Q: What does r2SCAN+rVV10 with HSE06 band edges give for Ni on Mg's site in MgZnSe2 in I-42d?
A: The 0–0 transition energy for hole capture starting from charge state -1 is 2.28 eV, the relaxation energy for hole capture in charge state -1 is 0.23 eV, the mean energy of the phonons coupled to hole capture by a centre of charge -1 is 25 meV, the lower-bound estimate of the Huang–Rhys parameter S for hole trapping in charge state -1 is 9.2, the classical energy barrier for hole capture by multiphonon emission at charge -1 is 4.51 eV and the peak emission energy Eem for hole capture at charge -1 (if radiative) is 2.04 eV.

Task: estimate the r2SCAN with HSE06 band edges result for Ca on Cs's site in cubic perovskite CsCaF3 in Pm-3m.
Answer: 0–0 transition energy for hole capture starting from charge state 0 8.04 eV, relaxation energy for hole capture in charge state 0 1.89 eV, mean energy of the phonons coupled to hole capture by a centre of charge 0 30 meV, lower-bound estimate of the Huang–Rhys parameter S for hole trapping in charge state 0 63.5 and peak emission energy Eem for hole capture at charge 0 (if radiative) 6.15 eV

Task: estimate the r2SCAN with HSE06 band edges result for a V(Ti) center in monoclinic Ba2TiO4 (remark: further charges may be stable).
Answer: zero-phonon line for electron capture in charge state -3 2.71 eV, reorganisation energy λ for electron capture by a centre of charge -3 0.99 eV, mean phonon energy of the q → q − 1 electron-capture transition with q = -3 34 meV, lower limit on the Huang–Rhys factor for electron capture by a center of charge -3 29.4, classical ΔEb for nonradiative electron capture at charge -3 0.75 eV and Eem (radiative e⁻ capture, initial charge -3) 1.72 eV

Q: What does r2SCAN with HSE06 band edges give for a Ba(Rb) center in RTP (RbTiO(PO4)) (position 4a, x/a = 0.12, y/b = 0.78, z/c = 0.25) (remark: further charges may be stable)?
A: The 0–0 transition energy for hole capture starting from charge state 0 is 3.73 eV, the relaxation energy for hole capture in charge state 0 is 0.96 eV, the mean energy of the phonons coupled to hole capture by a centre of charge 0 is 97 meV, the lower-bound estimate of the Huang–Rhys parameter S for hole trapping in charge state 0 is 9.9, the classical energy barrier for hole capture by multiphonon emission at charge 0 is 2.01 eV and the peak emission energy Eem for hole capture at charge 0 (if radiative) is 2.77 eV.

Q: What does DD-RSH-CAM give for a Cu(i) center in ZrO2 in P42/nmc (remark: further charges may be stable)?
A: The 0–0 transition energy for hole capture starting from charge state +1 is 3.61 eV, the relaxation energy for hole capture in charge state +1 is 1.47 eV, the mean energy of the phonons coupled to hole capture by a centre of charge +1 is 54 meV, the lower-bound estimate of the Huang–Rhys parameter S for hole trapping in charge state +1 is 27.0, the classical energy barrier for hole capture by multiphonon emission at charge +1 is 0.78 eV and the peak emission energy Eem for hole capture at charge +1 (if radiative) is 2.14 eV.

Q: What does DD-RSH-CAM give for a F(Se) center in cristobalite-like GeSe2 in I-42d?
A: The zero-phonon line for electron capture in charge state 0 is 1.38 eV, the reorganisation energy λ for electron capture by a centre of charge 0 is 0.73 eV, the mean phonon energy of the q → q − 1 electron-capture transition with q = 0 is 26 meV, the lower limit on the Huang–Rhys factor for electron capture by a center of charge 0 is 28.6, the classical ΔEb for nonradiative electron capture at charge 0 is 0.15 eV and the Eem (radiative e⁻ capture, initial charge 0) is 0.65 eV.

Q: What does r2SCAN with HSE06 band edges give for an O(P) center in Ga3AlP4 in I-42m?
A: The 0–0 transition energy for hole capture starting from charge state 0 is 1.38 eV, the relaxation energy for hole capture in charge state 0 is 0.37 eV, the mean energy of the phonons coupled to hole capture by a centre of charge 0 is 31 meV, the classical energy barrier for hole capture by multiphonon emission at charge 0 is 0.69 eV, the peak emission energy Eem for hole capture at charge 0 (if radiative) is 1.01 eV and the full width at half maximum of the emission band at 300 K for hole capture at charge 0 is 0.34 eV.

Task: estimate the r2SCAN+rVV10 with HSE06 band edges result for Sb on Sn's site in Cu2CdSnTe2S2 in Fmm2.
Answer: zero-phonon line for electron capture in charge state +1 0.29 eV, reorganisation energy λ for electron capture by a centre of charge +1 0.19 eV, mean phonon energy of the q → q − 1 electron-capture transition with q = +1 24 meV, lower limit on the Huang–Rhys factor for electron capture by a center of charge +1 7.7 and classical ΔEb for nonradiative electron capture at charge +1 0.01 eV

Q: What does r2SCAN+rVV10 with HSE06 band edges give for a Fe(Sn) center in 4H-SnS2 in P63mc?
A: The 0–0 transition energy for hole capture starting from charge state -1 is 1.44 eV, the relaxation energy for hole capture in charge state -1 is 0.25 eV, the mean energy of the phonons coupled to hole capture by a centre of charge -1 is 33 meV, the lower-bound estimate of the Huang–Rhys parameter S for hole trapping in charge state -1 is 7.4, the classical energy barrier for hole capture by multiphonon emission at charge -1 is 1.46 eV and the peak emission energy Eem for hole capture at charge -1 (if radiative) is 1.20 eV.

Q: What does r2SCAN with HSE06 band edges give for interstitial Cu in Sb2O3 in Pccn?
A: The 0–0 transition energy for hole capture starting from charge state -1 is 2.29 eV, the relaxation energy for hole capture in charge state -1 is 0.60 eV, the mean energy of the phonons coupled to hole capture by a centre of charge -1 is 52 meV, the lower-bound estimate of the Huang–Rhys parameter S for hole trapping in charge state -1 is 11.5, the classical energy barrier for hole capture by multiphonon emission at charge -1 is 1.18 eV and the peak emission energy Eem for hole capture at charge -1 (if radiative) is 1.69 eV.

Task: estimate the r2SCAN with HSE06 band edges result for a Cl(O) center in wolframite-type ScTaO4 (at (x, y, z) = (0.24, 0.12, 0.59), Wyckoff 4g) (remark: further charges may be stable).
Answer: 0–0 transition energy for hole capture starting from charge state 0 4.63 eV, relaxation energy for hole capture in charge state 0 1.06 eV, mean energy of the phonons coupled to hole capture by a centre of charge 0 70 meV, lower-bound estimate of the Huang–Rhys parameter S for hole trapping in charge state 0 15.1, classical energy barrier for hole capture by multiphonon emission at charge 0 2.99 eV and peak emission energy Eem for hole capture at charge 0 (if radiative) 3.56 eV

Q: What does r2SCAN with HSE06 band edges give for a Cr(Ti) center in Sr2Ti3O8 in C2/m (Wyckoff site 4h, x = 0, y = 0.27, z = 0.5)?
A: The 0–0 transition energy for hole capture starting from charge state -1 is 2.32 eV, the relaxation energy for hole capture in charge state -1 is 1.07 eV, the mean energy of the phonons coupled to hole capture by a centre of charge -1 is 65 meV, the lower-bound estimate of the Huang–Rhys parameter S for hole trapping in charge state -1 is 16.4, the classical energy barrier for hole capture by multiphonon emission at charge -1 is 0.36 eV and the peak emission energy Eem for hole capture at charge -1 (if radiative) is 1.25 eV.

Q: What does r2SCAN with HSE06 band edges give for a F(O) center in ZnRh2O4 spinel?
A: The 0–0 transition energy for hole capture starting from charge state 0 is 2.03 eV, the relaxation energy for hole capture in charge state 0 is 0.44 eV, the mean energy of the phonons coupled to hole capture by a centre of charge 0 is 48 meV, the lower-bound estimate of the Huang–Rhys parameter S for hole trapping in charge state 0 is 9.2, the classical energy barrier for hole capture by multiphonon emission at charge 0 is 1.44 eV and the peak emission energy Eem for hole capture at charge 0 (if radiative) is 1.59 eV.

Task: estimate the r2SCAN with HSE06 band edges result for a C(O) center in La4SiO8 in Pnma (4c (0.34, 0.25, 0.76)) (remark: further charges may be stable).
Answer: zero-phonon line for electron capture in charge state +3 2.95 eV, reorganisation energy λ for electron capture by a centre of charge +3 1.19 eV, mean phonon energy of the q → q − 1 electron-capture transition with q = +3 79 meV, lower limit on the Huang–Rhys factor for electron capture by a center of charge +3 15.1, classical ΔEb for nonradiative electron capture at charge +3 0.65 eV and Eem (radiative e⁻ capture, initial charge +3) 1.76 eV

Task: estimate the r2SCAN with HSE06 band edges result for a Gd(Mg) center in wolframite-type MgMoO4 in P2/c (remark: further charges may be stable).
Answer: 0–0 transition energy for hole capture starting from charge state 0 3.17 eV, relaxation energy for hole capture in charge state 0 0.75 eV, mean energy of the phonons coupled to hole capture by a centre of charge 0 80 meV, lower-bound estimate of the Huang–Rhys parameter S for hole trapping in charge state 0 9.4, classical energy barrier for hole capture by multiphonon emission at charge 0 1.97 eV and peak emission energy Eem for hole capture at charge 0 (if radiative) 2.43 eV

Task: estimate the r2SCAN with HSE06 band edges result for a H(i) center in V2O5 in Cc (remark: further charges may be stable).
Answer: 0–0 transition energy for hole capture starting from charge state 0 2.60 eV, relaxation energy for hole capture in charge state 0 0.64 eV, mean energy of the phonons coupled to hole capture by a centre of charge 0 98 meV, lower-bound estimate of the Huang–Rhys parameter S for hole trapping in charge state 0 6.5, classical energy barrier for hole capture by multiphonon emission at charge 0 1.51 eV and peak emission energy Eem for hole capture at charge 0 (if radiative) 1.96 eV